| Formula | Space group | System | Theory | Remark | Result |
|---|---|---|---|---|---|
| hexagonal Ag<sub>2</sub>HfF<sub>6</sub> | P-62m | V<sub>F</sub> center, 3g site at (0.66, 0, 0.5), under growth conditions most favorable to the defect | r2SCAN with HSE06 band edges | - | E<sub>f</sub>(q = +1, E<sub>F</sub> = E<sub>VBM</sub>) -1.03 eV; E<sub>f</sub>(q = 0, E<sub>F</sub> = E<sub>VBM</sub>) 2.73 eV; E<sub>f</sub>(q = -1, E<sub>F</sub> = E<sub>VBM</sub>) 6.08 eV |
| CuIn2Se4 | I-4 | - | r2SCAN+rVV10, with independent particles | - | extinction coefficient k of the film at 365 nm 0.92; 365 nm refractive index (RI) of the film 2.72 |
| hexagonal Co<sub>3</sub>Pd | P-6m2 | - | PBEsol+DMFT | - | maximum PM-phase persistent d-shell moment 1.087 μB; largest instantaneous d-shell magnetic moment 1.713 μB; quasiparticle mass enhancement 2.658 |
| tetragonal CoPdZn<sub>6</sub> | P4/mmm | - | DFT-r2SCAN | metallic, and in good metals electrons carry most of the heat | K/μ 2.72; compressional wave velocity 4.66 km s⁻¹; transverse acoustic velocity 2.31 km s⁻¹; Debye velocity 2.60 km s⁻¹; Θ<sub>D</sub> 326 K; amorphous limit of the lattice thermal conductivity 0.92 W/m-K |
| tetragonal BaPr<sub>2</sub>CuO<sub>5</sub> | P4/mbm | - | DFT-r2SCAN | - | rms vibrational amplitude of barium in the c direction at 298 K 0.088 Å; u<sub>rms</sub> of Ba perpendicular to c at 298 K 0.093 Å; rms vibrational amplitude of praseodymium in the c direction at 298 K 0.070 Å; u<sub>rms</sub> of Pr perpendicular to c at 298 K 0.061 Å; rms vibrational amplitude of copper in the c direction at 298 K 0.058 Å; u<sub>rms</sub> of Cu perpendicular to c at 298 K 0.070 Å |
| rhombohedral ordered LiHf<sub>0.5</sub>Ti<sub>0.5</sub>RhGe<sub>0.5</sub>Si<sub>0.5</sub> | R3m | temperature: 900, bands: hse06, carriers: holes, doping: 19 | AMSET without the carriers' screening of phonons (r2SCAN's bands fitted to HSE06's, with spin-orbit coupling) | - | Seebeck coefficient calculated with AMSET at 900 K and a hole concentration of 10¹⁹ cm⁻³ 657 μV K⁻¹; maximum p-type power factor at 900 K from AMSET 73.7 μW/(cm K²); AMSET best-axis power factor S²σ at optimal hole doping at 900 K 76.3 μW/(cm K²); AMSET p-type PF_best/PF_worst at 900 K and the optimal doping for the best axis 1.1; p-type zT_max at 900 K for an assumed κ<sub>lat</sub> 2.83 |
| sulvanite-type Cu<sub>3</sub>VSe<sub>4</sub> | - | - | r2SCAN+rVV10 | - | volumetric mass density 5.47 g cm⁻³; decomposition energy (negative if stable) -100 meV atom⁻¹; cohesive energy of the solid 4.07 eV per atom |
| monoclinic NiMnTe<sub>2</sub> | P2<sub>1</sub>/c | - | r2SCAN+rVV10 | - | Ni 3d projected DOS at the Fermi level (states/eV per Ni atom) 0.56; Mn 3d projected DOS at the Fermi level (states/eV per Mn atom) 0.20; Te 5s projected DOS at the Fermi level (states/eV per Te atom) 0.010; Te 5p projected DOS at the Fermi level (states/eV per Te atom) 0.39 |
| ZnO | - | Al<sub>Zn</sub>–V<sub>Zn</sub> complex | DFT-r2SCAN | - | E<sub>bind</sub> for (Al<sub>Zn</sub>-V<sub>Zn</sub>)<sup>•</sup> formed from Al<sub>Zn</sub><sup>•</sup> + V<sub>Zn</sub><sup>×</sup> (> 0 is attractive) 0.41 eV; E<sub>bind</sub> for (Al<sub>Zn</sub>-V<sub>Zn</sub>)<sup>×</sup> formed from Al<sub>Zn</sub><sup>•</sup> + V<sub>Zn</sub>′ (> 0 is attractive) 0.72 eV; E<sub>bind</sub> for (Al<sub>Zn</sub>-V<sub>Zn</sub>)′ formed from Al<sub>Zn</sub><sup>•</sup> + V<sub>Zn</sub>′′ (> 0 is attractive) 1.09 eV |
| orthorhombic Mn<sub>2</sub>HfTeO<sub>8</sub> | Cmmm | - | PBEsol+DMFT | - | maximum PM-phase persistent d-shell moment 3.056 μB; largest instantaneous d-shell magnetic moment 3.240 μB |
| rhombohedral ordered PbSnS<sub>1.5</sub>Se<sub>0.5</sub> | R3m | - | optB88-vdW | without LO-TO splitting | highest-frequency Γ mode without LO–TO splitting 223 cm⁻¹ |
| tetragonal ScHfAl<sub>2</sub> | P4/mmm | - | DFT-r2SCAN | - | intraband plasma frequency 4.49 eV; rms electron group velocity at E<sub>F</sub> 5.32 ×10⁵ m/s; ρλ 13.7 ×10⁻¹⁶ Ω m²; plasma frequency along the direction where it is lowest 4.19 eV; maximum Drude plasma frequency 4.64 eV; ρ × λ (best axis) 13.3 ×10⁻¹⁶ Ω m² |